Crystal & Symmetry & Method & Unit cell volume [Å³] & Number of atoms in the cell \\
\hline
La2Ir2RhHg & C2/m & HSE12s & 239.5 & 12 \\